{"compound": "MgAlO(AsO₄)", "space_group": "C2/c", "method": "r2SCAN", "E above hull [meV/atom]": 54, "E_coh [eV per atom]": 5.19, "ρ [g/cm³]": 3.82}
{"compound": "Bi7ScTi6O24", "space_group": "P1", "method": "r2SCAN", "E above hull [meV/atom]": 7, "E_coh [eV per atom]": 5.51, "ρ [g/cm³]": 7.50, "formation enthalpy with spin-orbit coupling [eV per atom]": -2.358}
{"compound": "K₂Ba₂US₆", "space_group": "C2/m", "method": "r2SCAN+rVV10", "E above hull [meV/atom]": 104, "E_coh [eV per atom]": 4.61, "ρ [g/cm³]": 3.69, "formation enthalpy with spin-orbit coupling [eV per atom]": -1.826}
{"compound": "Ni9O10", "space_group": "P-1", "method": "r2SCAN+U", "E above hull [meV/atom]": 42, "ρ [g/cm³]": 6.39}
{"compound": "Rb₂UF₆", "space_group": "Immm", "method": "r2SCAN+U", "E above hull [meV/atom]": 0.0, "ρ [g/cm³]": 5.09}
{"compound": "Ba₂GaO₃F", "space_group": "P4/nmm", "method": "r2SCAN", "E above hull [meV/atom]": 42, "E_coh [eV per atom]": 5.26, "ρ [g/cm³]": 6.23}
{"compound": "tridymite-type AlPO₄", "space_group": "P6₃mc", "method": "r2SCAN", "E above hull [meV/atom]": 25, "E_coh [eV per atom]": 5.89, "ρ [g/cm³]": 1.93, "expt.": "AlPO4 (berlinite, P3121): density = 2.64 g/cm³ (natural crystal)"}
{"compound": "C₂₆H₃₄N₈NiO₆S₂", "space_group": "P-1", "method": "r2SCAN+rVV10", "E above hull [meV/atom]": 272, "E_coh [eV per atom]": 4.64, "ρ [g/cm³]": 1.56}
{"compound": "CsK₃Au₂H₆", "space_group": "P-3m1", "method": "r2SCAN", "E above hull [meV/atom]": 60, "E_coh [eV per atom]": 2.26, "ρ [g/cm³]": 3.81, "formation enthalpy with spin-orbit coupling [eV per atom]": -0.257}
{"compound": "TlGeVI6", "space_group": "P312", "method": "r2SCAN+U+rVV10", "E above hull [meV/atom]": 74, "ρ [g/cm³]": 5.25, "formation enthalpy with spin-orbit coupling [eV per atom]": -0.457}
{"compound": "Te2O3F2", "space_group": "P-1", "method": "r2SCAN+rVV10", "E above hull [meV/atom]": 0.0, "E_coh [eV per atom]": 3.76, "ρ [g/cm³]": 5.71, "formation enthalpy with spin-orbit coupling [eV per atom]": -1.549}
{"compound": "V4O5F7", "space_group": "P1", "method": "r2SCAN+U", "E above hull [meV/atom]": 3, "ρ [g/cm³]": 3.51}